Formula, Symmetry, Theory, Remark, Result
Nb2C, Pnma, r²SCAN+rVV10, -, unit cell volume 167.9 Å³; number of atoms in the cell 12; volume per atom 13.99 Å³
Al₃PAs₂, "P3m1, No. 156", LDA, -, unit cell volume (Z = 1) 129.5 Å³
SrY₄Mg₅, "P4/mmm, No. 123", r²SCAN, -, unit cell volume 293.4 Å³; number of formula units Z 1
BaSnS₃, "P6₃/mmc, No. 194", GGA-PBE, -, unit cell volume 266.5 Å³; number of formula units Z 2; volume per atom 26.65 Å³
AlScInN3, Imm2, GGA-PBEsol, -, unit cell volume 129.3 Å³; number of atoms in the cell 12; volume per atom 10.78 Å³
GeBr₄, "P4̄3m, No. 215", PET-OMat-S+D3(BJ) (machine-learned potential), -, unit cell volume (5 atoms) 180.5 Å³
Ca₃PIBr₂, "P4/mmm, No. 123", optB88-vdW, -, unit cell volume (7 atoms) 210.4 Å³; volume per atom 30.06 Å³
Ca₂PdPt, "Fm3̄m, No. 225", HSE, -, unit cell volume 344.3 Å³; number of formula units Z 4
InSe, P63mc, LDA, -, unit cell volume 453.3 Å³; number of formula units Z 8
MgTiAuLi, F-43m, GGA-PBEsol, -, unit cell volume 255.1 Å³; number of atoms in the cell 16
SrSn₄Se₂S₃, "Immm, No. 71", PET-OMAD-S (machine-learned potential), -, unit cell volume (Z = 2) 509.2 Å³
CsBH₄, "F4̄3m, No. 216", r²SCAN, -, unit cell volume 394.9 Å³; number of formula units Z 4; volume per atom 16.45 Å³
Cr5Mn, Cmmm, PET-OMat-S (machine-learned potential), -, unit cell volume (12 atoms) 137.8 Å³; volume per atom 11.48 Å³
BaSe₃, "P4̄2₁m, No. 113", PET-OMAD-S (machine-learned potential), -, unit cell volume (Z = 2) 217.0 Å³; volume per atom 27.12 Å³
RhPd2Au3Be4, Amm2, SCAN, -, unit cell volume 246.0 Å³; number of atoms in the cell 20; volume per atom 12.30 Å³
orthorhombic PdSe₂, -, r²SCAN+rVV10, -, unit cell volume 262.4 Å³; number of formula units Z 4
BaCuAs, "Cmcm, No. 63", r²SCAN, -, unit cell volume 301.4 Å³; number of formula units Z 4; volume per atom 25.12 Å³
CsAuF₂, "I4/mcm, No. 140", HSE, -, unit cell volume (16 atoms) 400.0 Å³
Cs₂CdZnBi₂, "Ibam, No. 72", r²SCAN+rVV10, -, unit cell volume 869.5 Å³; number of formula units Z 4
ordered Cd₁.₅Hg₀.₅BeTe₃, "P3m1, No. 156", HSE, -, unit cell volume (12 atoms) 370.5 Å³; volume per atom 30.88 Å³
bcc Fe, "Im3̄m, No. 229", GGA-PBE, -, unit cell volume (2 atoms) 22.70 Å³; volume per atom 11.35 Å³
Dy3Te2S3, C2/m, r²SCAN, -, unit cell volume 910.7 Å³; number of atoms in the cell 32; volume per atom 28.46 Å³
Sn₃ZnO₄, "Cm, No. 8", rev-vdW-DF2, -, unit cell volume 532.1 Å³; number of atoms in the cell 32
AgBi₂, "R3m, No. 160", r²SCAN, -, unit cell volume (hexagonal axes) 269.5 Å³; number of formula units Z 3
TlHgGaF6, P312, r²SCAN, -, unit cell volume 160.5 Å³; number of formula units Z 1
NaKF₂, "R3̄m, No. 166", PET-MAD-S 1.6 (machine-learned potential), -, unit cell volume (hexagonal axes) 183.6 Å³; number of formula units Z 3
LaFCl₂, "R3m, No. 160", PBEsol+D3, doubtful: it relaxed to a cell whose proportions differ from the given one's by over 8%, "unit cell volume (hexagonal axes, Z = 3) 263.5 Å³"
ordered TaW₀.₅Mo₀.₅P₂, "P3m1, No. 156", GGA-PBEsol, -, unit cell volume (8 atoms) 118.9 Å³; volume per atom 14.86 Å³
CaMoN₂, "R3m, No. 160", r²SCAN, -, "unit cell volume (hexagonal axes, 12 atoms) 136.1 Å³"
Sr4SSe3, Cmmm, GGA-PBEsol, -, unit cell volume (16 atoms) 463.0 Å³; volume per atom 28.94 Å³
VTlH, P-1, r²SCAN, -, unit cell volume (Z = 14) 651.0 Å³
PtCuAg₂, "P4mm, No. 99", MACE-MPA-0 (machine-learned potential), -, unit cell volume (4 atoms) 63.41 Å³